Simulation summary

Q: What does HSE06@PBE give for ZnSiN₂ (P3m1) (under 3 GPa)?
A: The computed minimum direct energy gap is 2.328 eV.